First-principles data

Calculations on a Cu vacancy (V_Cu) in silver copper tantalum selenide (AgCu₂TaSe₄) in P4̄2m, #111 with r²SCAN+rVV10 with HSE06 band edges yield an unpaired-spin count for q = 0 of 1 and an unpaired-spin count for q = -1 of 0.00.
Calculations on ZrMn₁₂ intermetallic in C2, #5 with r2SCAN yield a formation enthalpy of 0.01 eV/atom.
With r2SCAN, we obtain for Ti₅Sn intermetallic in P2₁/m, #11 a maximum local magnetic moment of 0.74 μ_B, a magnetization of 0.00 T and an abs(P(E_F)) of 0.00 %.
With r²SCAN+U shifted to the HSE06 gap, we obtain for TlCeC₂O₆ in C2/c, #15 a photon energy hν at the 1 per micron onset of direct absorption of 5.48 eV, a calculated energy difference ΔE (absorption onset minus band gap) of 1.03 eV, a photon energy hν at the 10 per micron onset of direct absorption of 7.34 eV, a direct-transition absorption coefficient α(589 nm) of 0.00 per μm and an ideal solar cell efficiency for a 0.5 μm thick absorber with direct absorption only of 0.0 %.
Calculations on Al₂Ca₅Si₂N₈ in Pbcn, #60 with r2SCAN yield an E above hull of 0.0 meV atom⁻¹, a cohesive energy (E_coh) of 5.26 eV/atom and a density of 3.21 g/cc.
With r2SCAN, we obtain for BaSr₄In₂ intermetallic in R3̄m, #166 a localized surface plasmon resonance quality factor −ε_1/ε_2 at 633 nm of 0.14, a solar absorptance of an opaque sample of 51 %, a luminous transmittance of a 10 nm thick film of 38 %, an energy width ΔE of the hyperbolic window of 0.00 eV and a mean imaginary dielectric constant ε₂ due to interband transitions at wavelengths of 800 to 2500 nm of 24.
With r²SCAN+rVV10, we obtain for C₁₀H₁₂Br₈MnN₆ in P1̄, #2 a formation enthalpy of -0.24 eV/atom.
With r²SCAN+rVV10, we obtain for Ca₄PSe₂Br in P2/m, #10 a m*_DOS (electrons) of 0.54 m0, an effective density of states for electrons at T = 300 K of 9.9e+18 cm^-3, an energy difference between the first and second conduction bands of 1.15 eV, a m_h* of 0.63 m0, a hole density-of-states effective mass of 0.92 m0 and an effective valence band density of states (300 K) of 2.2e+19 cm^-3.
With r²SCAN+rVV10, we obtain for barium strontium zirconium selenide (BaSr₃Zr₄Se₁₂) in Pm, #6 an E above hull of 0.0 meV atom⁻¹, a cohesive energy (E_coh) of 5.13 eV/atom and a density of 5.44 g/cc.
With LDA, we obtain for MgTiCu₄ intermetallic in F4̄3m, #216 a DOS within ~0.2 eV of E_F of 0.556 states/eV per atom.
With phonons at Γ and the response to a field (r²SCAN+rVV10), we obtain for InGeSe₃ in R3̄, #148 (temperature: 600, bands: hse06, carriers: electrons, doping: 19) a static permittivity entered in the AMSET transport calculation of 13.7 and an effective phonon energy for polar optical scattering of 23 meV.
With r2SCAN, we obtain for a (001) slab of cesium lithium magnesium germanide (Cs₁₃LiMgGe₁₆) in P2₁/c, #14 (remark: perhaps lowered by a distortion) a surface energy σ of 0.23 J m-2.
Calculations on potassium calcium hafnium sulfide (K₂CaHfS₄) in P2/m, #10 with GW (G₀W₀@HSE06) yield a calculated lowest direct bandgap of 2.978 eV.
With r2SCAN, we obtain for HfPdCuAl intermetallic in P6̄m2, #187 a maximum ρλ over the transport axes of 27.3 ×10⁻¹⁶ Ω m².
Calculations on SnPd₇P₂Te₂ in I4/mmm, #139 with r2SCAN yield a DOS at the Fermi level (SOC included) of 0.33 per eV per atom.
With r2SCAN, we obtain for FeCoNi₃ intermetallic in Cmcm, #63 a bulk modulus B_0 of 212 GPa.
With r2SCAN, we obtain for Mg14GaAl in P-6m2 an interband contribution to ε_2 at 3 eV of 3.3 and an interband contribution to ε_2 at 5 eV of 0.60.
Calculations on V2MnCo in P4/mmm with r2SCAN yield a formation enthalpy of -0.14 eV/atom.
Calculations on CaZnAl₂ intermetallic in R3̄m, #166 with PBEsol yield a formation enthalpy of -0.15 eV/atom.
With r²SCAN with hybrid band edges, we obtain for amorphous Ba₂La₂O₅/4H-SiC (remark: a learned potential made the glass) a hole barrier height of 1.438 eV.
With r2SCAN, we obtain for Ti₂IrCu intermetallic in P4/mmm, #123 an average net Bader charge per Ti atom of 1.43 e, an average net Bader charge per Ir atom of -2.03 e and an average net Bader charge per Cu atom of -0.84 e.
With r2SCAN, we obtain for samarium platinum germanide (Sm₂Pt₃Ge₅) in Ibam, #72 a CIE 1976 lightness of 76, a CIELAB a* of 2, a CIELAB b* of 0.00 and a CIE 1976 a,b chroma of 2.
With r2SCAN, we obtain for LaFe₂In intermetallic in Pmma, #51 a PDOS(E_F) of lanthanum 5d orbitals per eV per atom of La of 0.71, a PDOS(E_F) of lanthanum 4f orbitals per eV per atom of La of 0.091, a PDOS(E_F) of iron 3d orbitals per eV per atom of Fe of 0.77, a PDOS(E_F) of indium 5s orbitals per eV per atom of In of 0.048 and a PDOS(E_F) of indium 5p orbitals per eV per atom of In of 0.40.
With r2SCAN, we obtain for SnGeO₄ in P2/c, #13 a calculated bandgap of 2.42 eV.